Simulation summary

crystal, symmetry, method, result
CoMoRu4, "R3, rhombohedral", DFT-PBEsol, "unit cell volume (hexagonal axes, 18 atoms) 236.4 Å³; volume per atom 13.14 Å³"
BCaGaO4, "Ccc2, orthorhombic", DFT (r2SCAN), unit cell volume 752.1 Å³; number of atoms in the cell 56; volume per atom 13.43 Å³
AlCa2Si, "Cmcm, orthorhombic", r2SCAN+D3(BJ)-ATM, unit cell volume 365.9 Å³; number of atoms in the cell 16
AlIn4Sb5, "Cm, monoclinic", DFT-PBE, unit cell volume 702.2 Å³; number of formula units Z 2; volume per atom 35.11 Å³
NbO7Y3, "Cmcm, orthorhombic", B3LYP, unit cell volume 588.8 Å³; number of formula units Z 4
Ba3Cu2O5S2Sc2, "I4/mmm, tetragonal", r2SCAN+D3(BJ)-ATM, unit cell volume 460.8 Å³; number of formula units Z 2; volume per atom 16.46 Å³
La6P2TeSe3, C2/m, r2SCAN+rVV10, unit cell volume 693.1 Å³; number of formula units Z 2
AlInO2, "R-3m, rhombohedral", r2SCAN+rVV10, unit cell volume (hexagonal axes) 139.4 Å³; number of formula units Z 3
CaIrLa2O6, "R-3, rhombohedral", GAM, "unit cell volume (hexagonal axes, 30 atoms) 431.6 Å³"
TaMo2SnSe8, P-6m2, PBE+D3(BJ), unit cell volume (12 atoms) 255.6 Å³
Al3Cr3F30Y4, "R-3, rhombohedral", DFT (r2SCAN), "unit cell volume (hexagonal axes, Z = 3) 1642 Å³"
N2TaY, "Pnma, orthorhombic", DFT (r2SCAN), unit cell volume (16 atoms) 200.6 Å³
B2Ca2MgO6, "C2/m, monoclinic", PET-OMat-S (machine-learned potential), unit cell volume (Z = 2) 235.3 Å³; volume per atom 10.69 Å³
magnesium indium telluride, "P-42m, tetragonal", PET-OMat-S (machine-learned potential), unit cell volume (Z = 1) 258.4 Å³; volume per atom 36.91 Å³
K4P2Zn, "R-3m, rhombohedral", DFT (r2SCAN), "unit cell volume (hexagonal axes, Z = 3) 716.8 Å³"
germanium carbide, "R3m, rhombohedral", GFN1-xTB (tight binding), "unit cell volume (hexagonal axes, Z = 15) 372.7 Å³; volume per atom 12.42 Å³"
CaO6SrZr2, "Amm2, orthorhombic", rigid-ion Morse (force field), unit cell volume (20 atoms) 285.1 Å³; volume per atom 14.25 Å³
Ag2CuZn3, "P4/mmm, tetragonal", DFT (r2SCAN), unit cell volume (Z = 2) 174.4 Å³
beta-quartz silicon(IV) oxide, -, DFT-PBE, unit cell volume 128.0 Å³; number of atoms in the cell 9
2H-tungsten(IV) telluride, "P63/mmc, hexagonal", r2SCAN+rVV10, unit cell volume (Z = 2) 155.0 Å³
AgCuGaY, "F-43m, cubic", DFT-PBEsol, unit cell volume (Z = 4) 281.1 Å³
alpha-BaZn2As2, Pnma, AM05, unit cell volume (Z = 4) 451.0 Å³
KSrUCl6, P-31c, r2SCAN+U, unit cell volume (18 atoms) 622.1 Å³
SiSnTe4Tl2, "P21/c, monoclinic", r2SCAN+rVV10, unit cell volume 1094 Å³; number of atoms in the cell 32